Calculated properties

* K2SiS4 (P-1): r²SCAN volume of the conventional unit cell (14 atoms) 413.7 Å³
* DyNiSn (Pnma): r²SCAN volume of the conventional unit cell (12 atoms) 240.8 Å³, volume per atom 20.07 Å³